Simulation summary

* CaAlSi (#109): r²SCAN unit cell volume 263.8 Å³, number of atoms in the cell 12